Within PBEsol, tetragonal Sc3Zn [I4/mmm] (remark: doubtful: the cell is unstable against strain in DFT) is found to have an elastic constant C11 of 51.72 GPa, an elastic constant C12 of 82.65 GPa, an elastic constant C13 of 50.89 GPa, an elastic constant C33 of 76.84 GPa and an elastic constant C44 of 36.40 GPa.
Within vdW-DF-C09, tetragonal RbCl2F [P4/mmm] is found to have an elastic constant C11 of 34.57 GPa, an elastic constant C12 of 15.78 GPa, an elastic constant C13 of 6.07 GPa, an elastic constant C33 of 112.9 GPa and an elastic constant C44 of -0.63 GPa.
Within r2SCAN+rVV10, cubic Laves phase ZrCr2 (remark: in the listed cell's axes, as a mean over any domains of the calculated I4_1/amd structure) is found to have an elastic constant C11 of 152 GPa, an elastic constant C12 of 34.1 GPa, an elastic constant C13 of 34.1 GPa, an elastic constant C33 of 152 GPa, an elastic constant C44 of 60.0 GPa and an elastic constant C66 of 60.0 GPa.
Within PBEsol, tetragonal KGaF4 (potassium tetrafluorogallate) [P4/mmm] (remark: doubtful: the cell is unstable against strain in DFT) is found to have an elastic constant C11 of 187.5 GPa, an elastic constant C12 of 10.61 GPa, an elastic constant C13 of 18.96 GPa, an elastic constant C33 of 95.21 GPa and an elastic constant C44 of -13.90 GPa.
Within GFN1-xTB (tight binding), InB3N3P [R3m] (remark: doubtful: the cell is unstable against strain in DFT) is found to have an elastic constant C11 of 135.3 GPa, an elastic constant C12 of 286.0 GPa, an elastic constant C13 of 137.8 GPa, an elastic constant C33 of 160.5 GPa and an elastic constant C44 of 53.95 GPa.
Within PET-OMat-S (machine-learned potential), tetragonal NaBaAgSnS4 [I-4] is found to have an elastic constant C11 of 62.16 GPa, an elastic constant C12 of 33.52 GPa, an elastic constant C13 of 25.33 GPa, an elastic constant C33 of 38.93 GPa and an elastic constant C44 of 13.42 GPa.